Simulation summary

chalcopyrite GeMgP<sub>2</sub> / HSE06 hybrid DFT / unit cell volume (Z = 4): 351.2 Å³
La<sub>6</sub>N<sub>4</sub>STe in C2/m, #12 / MACE-MPA-0 (machine-learned potential) / volume of the unit cell (24 atoms): 525.5 Å³ / volume per atom: 21.90 Å³
AlMo<sub>3</sub>W<sub>2</sub> in P4/mmm, #123 / DFT (PBEsol) / unit cell volume (Z = 1): 92.11 Å³
MnCoB2 in Pmn21 / MACE-MPA-0 (machine-learned potential) / volume of the conventional unit cell: 61.75 Å³ / number of atoms in the cell: 8 / volume per atom: 7.718 Å³
MnZn in Pm-3m, #221 / WC / cell volume (Z = 1): 25.36 Å³
Ni<sub>2</sub>P<sub>2</sub>SrYb in P6<sub>3</sub>/mmc, #194 / r2SCAN meta-GGA / conventional cell volume: 219.1 Å³ / number of atoms in the cell: 12
CrRuPt2 in P4/mmm / r2SCAN meta-GGA / unit-cell volume (Z = 1): 57.12 Å³
NaAcRh4 in F-43m / r2SCAN meta-GGA / unit cell volume (Z = 4): 442.8 Å³ / volume per atom: 18.45 Å³
H<sub>2</sub>O<sub>4</sub>S in C2/c, #15 / r2SCAN+D4 / cell volume V: 296.8 Å³ / number of formula units Z: 4 / volume per atom: 10.60 Å³
CrHf<sub>2</sub>N in P-3m1, #164 / HSE06 hybrid DFT / volume of the conventional unit cell: 130.9 Å³ / number of formula units Z: 2
Br<sub>4</sub>I<sub>2</sub>InNaSr<sub>2</sub> in P1, #1 / r2SCAN meta-GGA / volume of the unit cell (Z = 1): 394.9 Å³
AlAs<sub>3</sub>B<sub>2</sub> in P-3m1, #164 / PBE+D3(BJ) / cell volume V: 194.6 Å³ / number of atoms in the cell: 12
NZr<sub>2</sub> in I4<sub>1</sub>/amd, #141 / rev-vdW-DF2 / unit cell volume: 195.3 Å³ / number of atoms in the cell: 12
NbGeAs in P4/nmm / r2SCAN meta-GGA / volume of the conventional unit cell: 102.1 Å³ / number of formula units Z: 2
AgBiSr in P6<sub>3</sub>/mmc, #194 / r2SCAN meta-GGA / unit cell volume (Z = 2): 181.4 Å³ / volume per atom: 30.24 Å³
CdPbS<sub>3</sub>Sn in I4mm, #107 / PET-OMAD-S (machine-learned potential) / cell volume (12 atoms): 279.3 Å³
TlGaAs2 in P4/mmm / SCAN (remark: doubtful: it relaxed to a cell whose proportions differ from the given one's by over 8%) / cell volume V: 88.41 Å³ / number of formula units Z: 1 / volume per atom: 22.10 Å³
orthorhombic O<sub>3</sub>SrZr in Pnma, #62 / SCAN / unit cell volume: 276.4 Å³ / number of formula units Z: 4
AuPd<sub>2</sub>Zn in P4/mmm, #123 / PET-OMAD-S (machine-learned potential) / unit-cell volume: 59.22 Å³ / number of formula units Z: 1 / volume per atom: 14.80 Å³
beta-GeTe / r2SCAN meta-GGA / unit cell volume: 213.2 Å³ / number of formula units Z: 4
GaMn<sub>2</sub>Ni in Fm-3m, #225 / r2SCAN meta-GGA / cell volume V (Z = 4): 214.6 Å³
zinc-blende SeZn / r2SCAN meta-GGA / volume of the conventional unit cell: 181.9 Å³ / number of atoms in the cell: 8
HT-TiPtGe in Pnma / r2SCAN meta-GGA / unit cell volume: 187.1 Å³ / number of atoms in the cell: 12 / volume per atom: 15.59 Å³
MgPdTe in P-43m, #215 / r2SCAN+rVV10 / unit cell volume: 247.2 Å³ / number of formula units Z: 4 / volume per atom: 20.60 Å³
BrClHPr in R3m, #160 / r2SCAN+rVV10 / volume of the unit cell (hexagonal axes): 278.8 Å³ / number of atoms in the cell: 12
BaClN<sub>3</sub> in P2<sub>1</sub>/m, #11 / MACE-MPA-0 (machine-learned potential) / cell volume V (10 atoms): 203.8 Å³ / volume per atom: 20.38 Å³
hexagonal NiSb / DFT (PBE) / conventional cell volume (4 atoms): 71.82 Å³ / volume per atom: 17.95 Å³
Pb2CdCl6 in I4/mmm / PET-OMAD-S (machine-learned potential) / unit-cell volume: 466.9 Å³ / number of formula units Z: 2 / volume per atom: 25.94 Å³
Hf4Bi3 in I-43d / r2SCAN meta-GGA / volume of the unit cell (28 atoms): 669.8 Å³
Hf<sub>7</sub>Si in I4/mmm, #139 / r2SCAN meta-GGA / unit-cell volume (16 atoms): 333.8 Å³
Br<sub>5</sub>ClCs<sub>2</sub>Pb<sub>2</sub> in Fmm2, #42 / SevenNet-l3i5 (machine-learned potential) / volume of the unit cell (40 atoms): 1642 Å³
C<sub>3</sub>GeSi<sub>3</sub>Sn in Pm, #6 / PET-OMat-S (machine-learned potential) / unit cell volume: 227.6 Å³ / number of formula units Z: 2